formula  space group  case  theory  remark  result
Be  P63/mmc  +0.8% biaxial strain in the (0001) plane  GGA-PBE  doubtful  lowest optical phonon at the zone centre (negative if imaginary) 492.8 cm⁻¹
LaCu<sub>2</sub>  P6/mmm, No. 191  at 2.5 GPa  r²SCAN  -  lowest optical phonon at the zone centre (negative if imaginary) 125.6 cm⁻¹; resistivity from phonons at 300 K (in the basal plane) 16.58 μΩ cm; resistivity from phonons at 300 K (along c) 27.56 μΩ cm; electron-phonon coupling constant λ 0.466; electrons' mean free path at 300 K 6.153 nm
ordered SnS<sub>0.5</sub>Se<sub>0.5</sub>  Pmn2<sub>1</sub>, No. 31  at 6 GPa  r2SCAN+rVV10  -  lowest optical phonon at the zone centre (negative if imaginary) 39.52 cm⁻¹
Sc<sub>2</sub>InN<sub>3</sub>  P4/mmm, No. 123  -  MACE-MPA-0 (machine-learned potential)  -  lowest optical phonon at the zone centre (negative if imaginary) 88.47 cm⁻¹
AlNiBN  P4/nmm  -  MACE-MPA-0 (machine-learned potential)  -  lowest optical phonon at the zone centre (negative if imaginary) -339.9 cm⁻¹
TaRuRhAl  P4mm, No. 99  -  GGA-PBEsol  -  lowest optical phonon at the zone centre (negative if imaginary) 127.9 cm⁻¹
Cs3Bi  Fm-3m  -  GGA-PBEsol  -  lowest optical phonon at the zone centre (negative if imaginary) 33.16 cm⁻¹
ordered Ta<sub>0.5</sub>Nb<sub>0.5</sub>N  P-6m2, No. 187  -  r²SCAN  -  lowest optical phonon at the zone centre (negative if imaginary) 179.8 cm⁻¹